According to WC, Li$_3$Cu (Fm$\bar{3}$m) has a conventional cell volume (16 atoms) of 239.9 Å³.